Simulation summary

According to r2SCAN, PuNi3-type Ni3Pr has an elastic constant (C11) of 198 GPa, an elastic constant (C12) of 110 GPa, an elastic constant (C13) of 88.3 GPa, an elastic constant (C33) of 200 GPa, an elastic constant (C44) of 48.6 GPa and an elastic constant (C14) of 6.2 GPa.
According to r2SCAN, tetragonal InZn4Ba5 (P4/mmm) has an elastic constant (C11) of 39.1 GPa, an elastic constant (C12) of 14.4 GPa, an elastic constant (C13) of 15.7 GPa, an elastic constant (C33) of 39.9 GPa, an elastic constant (C44) of 18.9 GPa and an elastic constant (C66) of 19.1 GPa.
According to r2SCAN, cubic IrHf2 (Fd-3m) has an elastic constant (C11) of 246 GPa, an elastic constant (C12) of 127 GPa and an elastic constant (C44) of 48.7 GPa.
At the r2SCAN level, rhombohedral Mg3SeO6 (R-3) shows an elastic constant (C15) of 23.9 GPa.
At the r2SCAN level, monoclinic InAu6Zr2 (C2/m) shows an elastic constant (C11) of 238 GPa, an elastic constant (C12) of 95.2 GPa, an elastic constant (C13) of 119 GPa, an elastic constant (C22) of 209 GPa, an elastic constant (C23) of 92.4 GPa and an elastic constant (C33) of 242 GPa.
According to r2SCAN, tetragonal Al3Ni12Cr (P4/mmm) has an elastic constant (C11) of 282 GPa, an elastic constant (C12) of 161 GPa, an elastic constant (C13) of 162 GPa, an elastic constant (C33) of 279 GPa, an elastic constant (C44) of 148 GPa and an elastic constant (C66) of 148 GPa.
According to r2SCAN, cubic Ni7Sc (Fm-3m) has an elastic constant (C11) of 243 GPa, an elastic constant (C12) of 149 GPa and an elastic constant (C44) of 113 GPa.
According to r2SCAN, hexagonal Ni4CaC (P6/mmm) has an elastic constant (C11) of 214 GPa, an elastic constant (C12) of 117 GPa, an elastic constant (C13) of 90.5 GPa, an elastic constant (C33) of 319 GPa and an elastic constant (C44) of 60.6 GPa.
According to r2SCAN, YPd5Sb (P4/mmm) has an elastic constant (C11) of 181 GPa, an elastic constant (C12) of 107 GPa, an elastic constant (C13) of 115 GPa, an elastic constant (C33) of 185 GPa, an elastic constant (C44) of 61.6 GPa and an elastic constant (C66) of 45.9 GPa.
According to r2SCAN, monoclinic Ga2Cu4LaCa2 (C2/m) has an elastic constant (C46) of 10.4 GPa.
According to r2SCAN+rVV10, monoclinic Al2MgTe2Se2 (C2) has an elastic constant (C11) of 73.2 GPa, an elastic constant (C12) of 31.2 GPa, an elastic constant (C13) of 14.3 GPa, an elastic constant (C22) of 48.0 GPa, an elastic constant (C23) of 29.9 GPa and an elastic constant (C33) of 56.5 GPa.
At the r2SCAN+rVV10 level, CrSe3 (P21/m) shows an elastic constant (C44) of 11.1 GPa, an elastic constant (C55) of 13.9 GPa, an elastic constant (C66) of 8.7 GPa, an elastic constant (C15) of -4.8 GPa, an elastic constant (C25) of 2.3 GPa and an elastic constant (C35) of 5.4 GPa.